DFT results

r²SCAN+rVV10 gives monoclinic SiTeSe (C2/m) an ε_2^inter(3 eV) of 2.7 and an ε_2^inter(5 eV) of 9.1.
r2SCAN predicts that tetragonal HfTa4Mo5 (P4/mmm) has an ε_2^inter(3 eV) of 18 and an ε_2^inter(5 eV) of 16.
r2SCAN gives tetragonal Ca2Ir3PdSn4 (P-4m2) an ε_2^inter(3 eV) of 7.6 and an ε_2^inter(5 eV) of 5.8.
r²SCAN+rVV10 predicts that CuGe2Te4 (P-42m) has an ε_2^inter(3 eV) of 11 and an ε_2^inter(5 eV) of 6.8.
r²SCAN+rVV10 predicts that Sr3Pd4Bi2 (C2/m) has an ε_2^inter(3 eV) of 8.5 and an ε_2^inter(5 eV) of 5.7.
r2SCAN gives tetragonal FeRhIr2 (P4/mmm) an ε_2^inter(3 eV) of 20 and an ε_2^inter(5 eV) of 6.1.
r2SCAN predicts that orthorhombic CaCoPt2Si2 (Cmmm) has an ε_2^inter(3 eV) of 9.6 and an ε_2^inter(5 eV) of 5.8.
r2SCAN predicts that Zr2B3 (Cmcm) has an ε_2^inter(3 eV) of 14 and an ε_2^inter(5 eV) of 9.5.
r2SCAN gives fcc erbium trihydride an ε_2^inter(3 eV) of 11 and an ε_2^inter(5 eV) of 6.1.
r2SCAN gives hexagonal YVB4 (P6/mmm) an ε_2^inter(0.5 eV) of 34, an ε_2^inter(0.75 eV) of 37, an ε_2^inter(1 eV) of 35, an ε_2^inter(1.25 eV) of 30, an ε_2^inter(1.5 eV) of 27 and an ε_2^inter(2 eV) of 23.
r2SCAN predicts that tetragonal CrRhIr (I4mm) has an ε_2^inter(3 eV) of 26 and an ε_2^inter(5 eV) of 6.1.
r2SCAN gives tetragonal Zr3Ir (I-42m) an ε_2^inter(3 eV) of 13 and an ε_2^inter(5 eV) of 11.
r²SCAN+rVV10 predicts that rhombohedral La8P3OSe4 (R-3m) has an ε_2^inter(0.5 eV) of 40, an ε_2^inter(0.75 eV) of 14, an ε_2^inter(1 eV) of 8.4, an ε_2^inter(1.25 eV) of 3.6, an ε_2^inter(1.5 eV) of 2.2 and an ε_2^inter(2 eV) of 1.3.
r2SCAN gives cubic GdCu5 (F-43m) an ε_2^inter(0.5 eV) of 154, an ε_2^inter(0.75 eV) of 56, an ε_2^inter(1 eV) of 24, an ε_2^inter(1.25 eV) of 11, an ε_2^inter(1.5 eV) of 10 and an ε_2^inter(2 eV) of 22.
r2SCAN predicts that monoclinic CeRuSn (C2/m) has an ε_2^inter(0.5 eV) of 38, an ε_2^inter(0.75 eV) of 30, an ε_2^inter(1 eV) of 27, an ε_2^inter(1.25 eV) of 26, an ε_2^inter(1.5 eV) of 25 and an ε_2^inter(2 eV) of 20.
r2SCAN predicts that Sr2Pd4Sn3Ge (P-4m2) has an ε_2^inter(0.5 eV) of 46, an ε_2^inter(0.75 eV) of 69, an ε_2^inter(1 eV) of 41, an ε_2^inter(1.25 eV) of 25, an ε_2^inter(1.5 eV) of 16 and an ε_2^inter(2 eV) of 7.8.